Computed values

Am1 Ni4 O8 (C2/m) was studied in r²SCAN+U, where its energy above the convex hull equals 122 meV per atom, its theoretical density equals 6.56 g/cm³ and its formation enthalpy with spin-orbit coupling equals -1.405 eV atom⁻¹.

Within r²SCAN+rVV10, LiHgSeI (Pmma) is found to have an energy above the convex hull of 20 meV per atom, an atomization energy per atom of 2.42 eV atom⁻¹, a theoretical density of 5.71 g/cm³ and a formation enthalpy with spin-orbit coupling of -0.786 eV atom⁻¹.

Bi2 Se4 Sn1 (Cmcm) was studied in r²SCAN+rVV10, where its energy above the convex hull equals 41 meV per atom, its atomization energy per atom equals 3.18 eV atom⁻¹, its theoretical density equals 7.07 g/cm³ and its formation enthalpy with spin-orbit coupling equals -0.329 eV atom⁻¹.

Within r²SCAN+rVV10, At4 Na2 Pb1 (Cmmm) is found to have an energy above the convex hull of 4 meV per atom, a theoretical density of 6.48 g/cm³ and a formation enthalpy with spin-orbit coupling of -0.826 eV atom⁻¹.

As1 Ge1 In1 S1 (P3m1) was studied in r²SCAN+rVV10, where its energy above the convex hull equals 56 meV per atom, its atomization energy per atom equals 3.56 eV atom⁻¹ and its theoretical density equals 4.84 g/cm³.

Sn2MoO6 (P321) was studied in r²SCAN+U, where its energy above the convex hull equals 88 meV per atom, its theoretical density equals 6.72 g/cm³ and its formation enthalpy with spin-orbit coupling equals -1.902 eV atom⁻¹.

Within r2SCAN meta-GGA, Ba2AgCuTe2F2 (P-4m2) is found to have an energy above the convex hull of 22 meV per atom, an atomization energy per atom of 4.29 eV atom⁻¹, a theoretical density of 6.36 g/cm³ and a formation enthalpy with spin-orbit coupling of -2.142 eV atom⁻¹.

Ba2 F6 Mg1 (I4/mmm) was studied in r2SCAN meta-GGA, where its energy above the convex hull equals 7 meV per atom, its atomization energy per atom equals 5.30 eV atom⁻¹ and its theoretical density equals 5.14 g/cm³.

Within r2SCAN meta-GGA, F2 I1 Li1 O2 (Cmcm) is found to have an energy above the convex hull of 0.0 meV per atom, an atomization energy per atom of 3.22 eV atom⁻¹, a theoretical density of 4.26 g/cm³ and a formation enthalpy with spin-orbit coupling of -1.500 eV atom⁻¹.

ScVF6 (Fm-3m) was studied in r²SCAN+U, where its energy above the convex hull equals 6 meV per atom and its theoretical density equals 2.83 g/cm³.

Fe2 O11 V3 Zn1 (P-1) was studied in r²SCAN+U, where its energy above the convex hull equals 18 meV per atom and its theoretical density equals 4.03 g/cm³.

Within r²SCAN+rVV10, CH7N7O4 (Pc) is found to have an energy above the convex hull of 481 meV per atom, an atomization energy per atom of 3.84 eV atom⁻¹ and a theoretical density of 1.80 g/cm³.

Within r²SCAN+U, CaGa2VO6 (C2/c) is found to have an energy above the convex hull of 89 meV per atom and a theoretical density of 4.16 g/cm³.

Ir4 Pb1 S8 (C2) was studied in r2SCAN meta-GGA, where its energy above the convex hull equals 0.0 meV per atom, its atomization energy per atom equals 4.79 eV atom⁻¹, its theoretical density equals 8.67 g/cm³ and its formation enthalpy with spin-orbit coupling equals -0.548 eV atom⁻¹.

Within r2SCAN meta-GGA, K2FeP2S6 (P21/c) is found to have an energy above the convex hull of 0.0 meV per atom, an atomization energy per atom of 3.62 eV atom⁻¹ and a theoretical density of 2.38 g/cm³.

Within r²SCAN+rVV10, Ba2 Ca1 I2 S2 (I4/mmm) is found to have an energy above the convex hull of 52 meV per atom, an atomization energy per atom of 4.50 eV atom⁻¹, a theoretical density of 4.34 g/cm³ and a formation enthalpy with spin-orbit coupling of -2.248 eV atom⁻¹.

Within r²SCAN+rVV10, Cl1 I1 O1 U1 (R3m) is found to have an energy above the convex hull of 35 meV per atom, an atomization energy per atom of 5.29 eV atom⁻¹, a theoretical density of 7.01 g/cm³ and a formation enthalpy with spin-orbit coupling of -2.387 eV atom⁻¹.

Cl1 H3 K4 (Cmmm) was studied in r²SCAN+rVV10, where its energy above the convex hull equals 18 meV per atom, its atomization energy per atom equals 2.29 eV atom⁻¹ and its theoretical density equals 1.63 g/cm³.

Within r²SCAN+rVV10, C11H11NO4 (P-1) is found to have an energy above the convex hull of 146 meV per atom, an atomization energy per atom of 5.08 eV atom⁻¹ and a theoretical density of 1.61 g/cm³.

Li2BrCl (P-4m2) was studied in r2SCAN meta-GGA, where its energy above the convex hull equals 10 meV per atom, its atomization energy per atom equals 3.34 eV atom⁻¹ and its theoretical density equals 2.37 g/cm³.

Within r²SCAN+rVV10, C10H10F3NO7 (P-1) is found to have an energy above the convex hull of 225 meV per atom, an atomization energy per atom of 4.86 eV atom⁻¹ and a theoretical density of 1.86 g/cm³.

Within r²SCAN+rVV10, antimony pentafluoride (C2/c) is found to have an energy above the convex hull of 0.0 meV per atom, an atomization energy per atom of 3.64 eV atom⁻¹, a theoretical density of 4.49 g/cm³ and a formation enthalpy with spin-orbit coupling of -2.427 eV atom⁻¹.

Within r2SCAN meta-GGA, Br1 Gd1 O3 Te1 (Pnma) is found to have an energy above the convex hull of 0.0 meV per atom, an atomization energy per atom of 4.89 eV atom⁻¹, a theoretical density of 5.45 g/cm³ and a formation enthalpy with spin-orbit coupling of -2.188 eV atom⁻¹.

Ag1 F5 In1 (Immm) was studied in r2SCAN meta-GGA, where its energy above the convex hull equals 74 meV per atom, its atomization energy per atom equals 3.48 eV atom⁻¹ and its theoretical density equals 4.71 g/cm³.

Within r2SCAN meta-GGA, Ba2Cu2Cm2Ti2O11 (P4/mmm) is found to have an energy above the convex hull of 13 meV per atom, an atomization energy per atom of 6.03 eV atom⁻¹, a theoretical density of 8.06 g/cm³, a total magnetic moment of 0.00 μB per formula unit and a formation enthalpy with spin-orbit coupling of -2.858 eV atom⁻¹.

In3TaO7 (P-1) was studied in r2SCAN meta-GGA, where its energy above the convex hull equals 99 meV per atom, its atomization energy per atom equals 5.36 eV atom⁻¹, its theoretical density equals 7.80 g/cm³ and its formation enthalpy with spin-orbit coupling equals -2.175 eV atom⁻¹.

Br1 Cu6 I1 O8 (Fm-3m) was studied in r2SCAN meta-GGA, where its energy above the convex hull equals 6 meV per atom, its atomization energy per atom equals 3.67 eV atom⁻¹, its theoretical density equals 6.01 g/cm³ and its formation enthalpy with spin-orbit coupling equals -0.625 eV atom⁻¹.

Within r²SCAN+rVV10, Ga1 La1 Se3 (C2/m) is found to have an energy above the convex hull of 66 meV per atom, an atomization energy per atom of 4.54 eV atom⁻¹ and a theoretical density of 5.62 g/cm³.

La1 O1 Se1 (Cmce) was studied in r2SCAN meta-GGA, where its energy above the convex hull equals 29 meV per atom, its atomization energy per atom equals 5.94 eV atom⁻¹ and its theoretical density equals 6.16 g/cm³.

C22H16O2 (P1) was studied in r²SCAN+rVV10, where its energy above the convex hull equals 185 meV per atom, its atomization energy per atom equals 5.39 eV atom⁻¹ and its theoretical density equals 1.37 g/cm³.

Within r²SCAN+U, Ce1 K1 O12 P4 (P21/c) is found to have an energy above the convex hull of 0.0 meV per atom and a theoretical density of 3.27 g/cm³.

Within r2SCAN meta-GGA, Cr4 Mg1 Mn1 Se8 (F-43m) is found to have an energy above the convex hull of 0.0 meV per atom, an atomization energy per atom of 3.76 eV atom⁻¹ and a theoretical density of 5.00 g/cm³.